Simulation summary

At the r2SCAN+U level, CrO$_6$RbRe [C2] shows a CBM effective mass of 5.90 mₑ. According to r2SCAN+rVV10, C$_{16}$H$_{18}$Cl$_2$N$_2$OZn [P$\bar{1}$] has a CBM effective mass of 14.00 mₑ. According to r2SCAN+U+rVV10, Br$_3$ClMnTl$_2$ [Immm] has a CBM effective mass of 0.54 mₑ. At the r2SCAN level, AsP$_2$S$_6$Tl [P2$_1$] (remark: doubtful) shows a CBM effective mass of 0.59 mₑ. At the r2SCAN level, CdPb$_5$Se$_3$Te$_3$ [P3m1] (-1.5% (11$\bar{2}$0) biaxial strain) shows a CBM effective mass of 0.19 mₑ. According to r2SCAN+U, F$_8$Ni$_2$Pd [C2/m] has a CBM effective mass of 5.40 mₑ. At the rVV10 level, C$_{16}$H$_6$Cl$_2$N$_4$ [P2$_1$/c] (at 2 GPa) shows a CBM effective mass of 1.83 mₑ. At the r2SCAN level, Ba$_3$HfO$_7$Sn [I4mm] shows a CBM effective mass of 0.53 mₑ. At the r2SCAN level, Se$_7$TaY$_3$ [Cmcm] (remark: doubtful) shows a CBM effective mass of 0.49 mₑ. At the r2SCAN level, AsCdInS [R3m] shows a CBM effective mass of 0.06 mₑ. According to PBEsol, ordered PbSe₀.₂₅S₀.₂₅Te₀.₅ [No. 82] has a CBM effective mass of 0.46 mₑ. According to PBEsol, Cs$_2$H$_6$Si [Fm$\bar{3}$m] has a CBM effective mass of 0.42 mₑ. At the r2SCAN+rVV10 level, Cs$_3$La$_2$PuTe$_6$ [C2/m] shows a CBM effective mass of 21.00 mₑ. According to r2SCAN+U, F$_7$O$_5$V$_4$ [P1] has a CBM effective mass of 6.20 mₑ. At the mBJ level, AsRbSn [R3m] shows a CBM effective mass of 0.13 mₑ. According to r2SCAN+rVV10, Cl$_3$Cs$_2$Li [Cmcm] has a CBM effective mass of 0.49 mₑ. According to r2SCAN, AlPSZn [R3m] has a CBM effective mass of 0.38 mₑ. At the r2SCAN+U+rVV10 level, Na$_2$Mn$_2$(C$_2$O$_4$)$_3$·2H$_2$O [P2$_1$/c] shows a CBM effective mass of 35.00 mₑ. At the PBEsol level, MgS$_3$TeZn$_3$ [P3m1] shows a CBM effective mass of 0.16 mₑ. According to r2SCAN+rVV10, K3PaU2As6 [C2/m] has a CBM effective mass of 16.00 mₑ. According to r2SCAN+rVV10, Sc$_2$Se$_6$SnTl$_2$ [C2/m] has a CBM effective mass of 0.63 mₑ. According to r2SCAN+rVV10, GaKTe$_3$ [P1] has a CBM effective mass of 1.80 mₑ. According to r2SCAN, Li2PbGeSe4 [I-42m] has a CBM effective mass of 0.37 mₑ. According to r2SCAN+U, Cs$_2$F$_6$MoTl [Fm$\bar{3}$m] has a CBM effective mass of 0.62 mₑ.